Simulation summary

| compound | symmetry | experiment | functional | phonon entropy Sph(50 K) [J/(mol K)] | phonon entropy Sph(100 K) [J/(mol K)] | phonon entropy Sph(200 K) [J/(mol K)] | phonon entropy Sph(298 K) [J/(mol K)] | phonon entropy Sph(600 K) [J/(mol K)] | phonon entropy Sph(1000 K) [J/(mol K)] |
|---|---|---|---|---|---|---|---|---|---|
| tetragonal Zr3Cu | P4/mmm | - | DFT (r2SCAN) | 18.4 | 57.6 | 116.0 | 153.6 | 222.0 | 272.8 |
| Sr3BiAlO6 | P21/c | - | DFT (r2SCAN) | 21 | 74 | 177 | 261 | 432 | 568 |
| Co3Al3Si | R-3m | - | DFT (r2SCAN) | 4.9 | 32.9 | 102.2 | 158.2 | 271.6 | 358.4 |
| rhombohedral Mg2GaVO6 | R3 | - | DFT (r2SCAN) | 7 | 31 | 97 | 161 | 307 | 427 |
| monoclinic MnAlO(PO4) | P21/c | - | r2SCAN+U | 8.0 | 31.2 | 84.0 | 129.6 | 236.8 | 329.6 |
| rhombohedral BiCuP2Se6 | R-3 | - | r2SCAN+rVV10 | 67 | 158 | 289 | 378 | 544 | 670 |
| β-K2SO4-type Cs2SeO4 | - | standard entropy = 220.7 J/(mol K) (powder, 298.15 K, uncertainty 13.2 J/mol/K) | DFT (r2SCAN) | 49.7 | 107.8 | 183.4 | 235.9 | 343.0 | 427.7 |
| Cr2O(PO4) | C2/c | - | r2SCAN+U | 5.6 | 26.4 | 77.6 | 124.8 | 234.4 | 328.0 |
| cubic Nb4Co2C | Fd-3m | - | DFT (r2SCAN) | 11.2 | 51.8 | 130.9 | 189.0 | 301.7 | 389.2 |
| perovskite LaErO3 | - | - | DFT (r2SCAN) | 12.5 | 39.0 | 89.0 | 128.0 | 207.0 | 269.0 |
| cubic RhPTe | P213 | - | DFT (r2SCAN) | 4.5 | 20.7 | 54.9 | 80.4 | 129.6 | 167.1 |
| rhombohedral ordered Ba0.8Ca0.2Te | R-3m | - | r2SCAN+rVV10 | 18.4 | 44.2 | 76.2 | 95.6 | 130.2 | 155.6 |
| monoclinic SrP3 | C2/m | - | DFT (r2SCAN) | 10.8 | 35.2 | 79.2 | 112.4 | 177.2 | 227.2 |
| monoclinic Na2CrH2F8 | C2/m | - | r2SCAN+U | 22 | 81 | 196 | 285 | 472 | 623 |
| MnCo2Ga3 | P4/mmm | - | DFT (r2SCAN) | 10.8 | 51.0 | 127.8 | 181.8 | 282.6 | 358.2 |
| monoclinic CsPaOS2 | P21/m | - | r2SCAN+rVV10 | 33.0 | 75.5 | 140.0 | 183.5 | 265.5 | 328.0 |